Calculated properties

ZnSrAsO (P-3m1) by r2SCAN shifted to the HSE06 gap → real part of the refractive index at 589 nm with the electric field perpendicular to c 3.06, refractive index at 589 nm for light polarized along c 2.65
TiCe2Ca3P6 (C2/m) by r2SCAN shifted to the HSE06 gap → b-axis refractive index at 589 nm 3.68, refractive index at 589 nm for light polarized at 10° to a 3.69, n(589 nm) at 30° from c 3.21
VTl3NaCl6 (R-3m) by r2SCAN+U+rVV10 shifted to the HSE06 gap → real part of the refractive index at 589 nm with the electric field perpendicular to c 1.97, refractive index at 589 nm for light polarized along c 1.89
Bi3RbS5 (Pnma) by r2SCAN shifted to the HSE06 gap + spin-orbit coupling → refractive index n along [100] at λ = 589 nm 3.75, b-axis refractive index at 589 nm 4.25, refractive index at 589 nm for light polarized along c 4.04
ordered KTe0.5S1.5 (P21/c) by r2SCAN+rVV10 shifted to the HSE06 gap → b-axis refractive index at 589 nm 2.10, refractive index at 589 nm for light polarized at 5° to a 2.15, 589 nm index of refraction with vibration direction nearly normal to (001) 2.28
Cu2ErPrO2S2 (P4mm) by r2SCAN shifted to the HSE06 gap → real part of the refractive index at 589 nm with the electric field perpendicular to c 2.69, refractive index at 589 nm for light polarized along c 2.54
MoFeF5 (C2/c) by r2SCAN+U shifted to the HSE06 gap → n(589 nm) at 4° from c 1.55, n (λ = 589 nm, E nearly ⊥ bc) 1.58, b-axis refractive index at 589 nm 1.59
BeLuNaSe3 (Cmcm) by r2SCAN shifted to the HSE06 gap → refractive index n along [100] at λ = 589 nm 2.52, b-axis refractive index at 589 nm 2.36, refractive index at 589 nm for light polarized along c 2.49
Mn3Tl2Br8 (C2/m) by r2SCAN+U+rVV10 shifted to the HSE06 gap → b-axis refractive index at 589 nm 2.00, refractive index at 589 nm for light polarized along c 2.01, refractive index along a* (λ = 589 nm) 2.08
Rb2Pu3O14Se2 (P-1) by r2SCAN shifted to the HSE06 gap → n(589 nm) at 8° from c 1.90, index of refraction at 45° to the b-axis for a wavelength of 589 nm 1.97, refractive index at 589 nm for light polarized at 23° to a 2.03
C14H6Ag2N2NiO10 (P-1) by r2SCAN+rVV10 shifted to the HSE06 gap → refractive index at 589 nm for light polarized at 43° to a 1.75, n(589 nm) at 41° from c 1.96, index of refraction at 15° to the b-axis for a wavelength of 589 nm 2.07
UMoO5 (Pcca) by r2SCAN+U shifted to the HSE06 gap → refractive index n along [100] at λ = 589 nm 2.76, b-axis refractive index at 589 nm 2.49, refractive index at 589 nm for light polarized along c 2.72
rhodium diarsenide (P21/c) by r2SCAN shifted to the HSE06 gap → b-axis refractive index at 589 nm 4.34, refractive index at 589 nm for light polarized at 17° to a 4.69, n(589 nm) at 41° from c 5.34
CeAg3Cs2F12 (C2) by r2SCAN shifted to the HSE06 gap → RI (λ = 589 nm, ⊥ ab plane) 1.52, refractive index n along [100] at λ = 589 nm 1.98, b-axis refractive index at 589 nm 2.06
MnCaF6 (R-3) by r2SCAN+U shifted to the HSE06 gap → real part of the refractive index at 589 nm with the electric field perpendicular to c 1.57, refractive index at 589 nm for light polarized along c 1.58
BiY2Tl3Se6 (C2/m) by r2SCAN+rVV10 shifted to the HSE06 gap → b-axis refractive index at 589 nm 3.55, n (λ = 589 nm, E nearly ⊥ bc) 3.62, n(589 nm) at 5° from c 3.75